Simulation summary

Fm3̄m Pt (111)/Pnma Ca₂Ge (001) interface by r2SCAN+rVV10 (remark: this method failed a lab check: work of separation) -> work of interfacial separation 2.98 J m-2
Th₂AsON in P3m1, #156 by r²SCAN -> mean atomic volume 19.9 A^3/atom
Sc6Sn2O in Fm-3m by MS-PBEl -> calculated band-gap energy 0.00 eV
NaLi₂MnO₄ in Pmn2₁, #31 by r2SCAN+U -> ⟨μ_spin(Mn)⟩ including induced moments 2 Bohr magnetons